Calculated properties

| crystal | space group | case | method | remark | result |
|---|---|---|---|---|---|
| CaHfSiO₅ | C2/c | V_{O}, 4e Wyckoff site, (x, y, z) = (0, 0.09, 0.25) | r2SCAN with HSE06 band edges | further charges may be stable | PL band width W(300 K) for hole capture by the +1 state 0.74 eV |
| SrCu(0001) slab | P6₃/mmc | - | r2SCAN+rVV10 | - | work function Φ 2.8 eV |
| Li₂Ba₂ZrS₅(010) slab | C2/m | t_film = 8.0 Å | optB88-vdW | - | surface electron affinity χ 3.0 eV |
| Sc₃Mg₁₂Zr | P4/mmm | - | r2SCAN | - | hyperbolic bandwidth 0.00 eV; ⟨ε2^inter⟩ (800–2500 nm) 33 |
| Ba₄Pd₃ | R-3m | - | r2SCAN | - | calculated band gap Eg 0.0 eV |
| SrCoP(001) slab | P4/nmm | Sr termination above P | r2SCAN+rVV10 | - | E_surf 0.5 J/m² |
| Tb₄Se₅ | I4/m | - | r2SCAN with the coupling to phonons | - | Sommerfeld constant from r2SCAN with any spin-orbit coupling correction included 9.69 mJ/(mol K²) |
| LiNb3O8 | Cm | - | r2SCAN | - | smallest first-neighbour distance of lithium 1.874 angstrom; d_max from Li to its first coordination shell 2.164 angstrom |
| U₂Co₂Al(110) slab | P4/mbm | half a layer of U₂Co₂ termination above Co | r2SCAN | - | directionally averaged tensile surface stress 1.3 N/m |
| Ti₃NiRh₂GaAl₂ | Amm2 | - | r2SCAN | - | B0 171 GPa |
| Zr₂NiS₄ | Cm | - | HSE06 | - | minimum interatomic distance 2.188 angstrom |
| Mn₄Al₃ | C2/m | - | r2SCAN | - | ΔHf -0.2 eV per atom |
| Au₂CuSn₃ | C2/m | - | HSE06 | doubtful: it includes the strain energy of another functional's geometry | ΔHf -0.1 eV per atom |
| Ti₂VAu | Ama2 | - | r2SCAN | - | plasma frequency ωp 2.19 eV; Fermi-surface rms average of vF 2.19 ×10⁵ m/s; resistivity–mean free path product (ρλ) 24.1 ×10⁻¹⁶ Ω m²; minimum plasma energy ħω_p 1.55 eV; largest principal plasma frequency 2.86 eV; ρλ product along the best axis 14.7 ×10⁻¹⁶ Ω m² |
| Ti₂CN | P4/mmm | - | r2SCAN | - | electron–phonon coupling constant λ 0.49; proportion of the total e-ph coupling strength λ carried by the three lowest-lying branches 41 %; superconducting Tc 2.6 K; anisotropic superconducting transition temperature 3.6 K; critical temperature Tc estimated with McMillan's equation 3.0 K; Tc (Allen-Dynes) 3.0 K |
| Cs₃TbEr₂S₆ | C2/m | - | r2SCAN+rVV10 shifted to the HSE06 gap | - | n(589 nm, E ⊥ ab) 2.23; refractive index na at 589 nm 2.30; refractive index for 589 nm light polarised parallel to the b-axis 2.30 |
| Y6Ir5Cu | Immm | - | r2SCAN | - | R(450 nm) 35 %; R(550 nm) 49 %; R(633 nm) 60 %; R(650 nm) 61 % |
| Pd₃Au₄Bi | I4/mmm | - | r2SCAN | - | real relative permittivity (n² − k²) at 633 nm -9.4; dielectric loss factor ε″ at 633 nm wavelength 20 |
| La₂CuN₃ | Immm | biaxially strained by -1.2% in the (100) plane | r2SCAN | - | lattice parameter along the a axis 3.681 angstrom; b 3.878 angstrom; length of lattice vector c 12.46 angstrom; crystallographic density Dx 7.161 g/cc; nearest-neighbor distance averaged over all atoms 2.112 angstrom; smallest first-neighbour distance of copper 1.939 angstrom |
| HfAgAuZn | F-43m | - | r2SCAN | - | mean atomic volume 17 Å³ per atom |
| wolframite-type magnesium molybdate | - | Sc_{Mo}, 1 out of 4 | HSE06 | - | lattice parameter along the a axis 4.687 angstrom; b 5.756 angstrom; length of lattice vector c 5.026 angstrom; mean distance between the dopant and its 4 nearest neighbours 2.057 angstrom; change in average atomic volume 4.046 % |
| ScAu6In | C2/m | - | r2SCAN | - | 3d-projected local density of states at the Fermi level per eV per scandium atom 0.69; 5d-projected local density of states at the Fermi level per eV per gold atom 0.076; 5s-projected local density of states at the Fermi level per eV per indium atom 0.12; 5p-projected local density of states at the Fermi level per eV per indium atom 0.40 |
| NiRhPtZn | F-43m | - | r2SCAN | - | n(Ni 3d) per atom summed over filled states 8.7; occupied Ni 3d band centre relative to EF -2.34 eV; n(Rh 4d) per atom summed over filled states 8.5; occupied Rh 4d band centre relative to EF -2.62 eV; n(Pt 5d) per atom summed over filled states 9.2; occupied Pt 5d band centre relative to EF -3.65 eV |
| caesium chromate | Pnma | - | r2SCAN | - | magnetic moment 0.0 Bohr magnetons per atom |
| La₂AuGa₇ | P-4m2 | - | r2SCAN | - | real relative permittivity (n² − k²) at 633 nm -3.7; dielectric loss factor ε″ at 633 nm wavelength 30 |
| Cs₃H₂I₃ | P-1 | - | r2SCAN+rVV10 | - | valence-band hole effective mass at an angle of 10° to a 1.1 m_e; hole effective mass along a direction 27° from [111] 4.3 m_e; hole effective mass along a direction 9° from [01−1] 20 m_e |
| PdSb₂O₆ | P-31m | - | r2SCAN | - | magnitude of the spin contribution to the palladium magnetic moment in the presence of SOC 1.36 Bohr magnetons |
| BaMgAs₂ | Fmm2 | - | r2SCAN+rVV10 | - | crystallographic density Dx 4.79 g/cc |
| Nb4C3As | P63/mmc | - | r2SCAN | - | ρλ figure of merit along the worst transport axis 23.8 ×10⁻¹⁶ Ω m² |
| MgLaCuZn | Imm2 | - | HSE06 | - | electronic DOS in a window of about ±0.4 eV centered on the Fermi energy 0.460 states/eV per atom |
| Ca₂Cu₃Mn₃Ti₂Tc₆O₂₄ | R-3 | - | r2SCAN+U | - | B0 216 GPa |
| VCrRhPt | I-4m2 | - | r2SCAN | - | interband ε2 at 0.5 eV 71; interband ε2 at 0.75 eV 56; interband ε2 at 1 eV 42; interband ε2 at 1.25 eV 38; interband ε2 at 1.5 eV 35; interband ε2 at 2 eV 33 |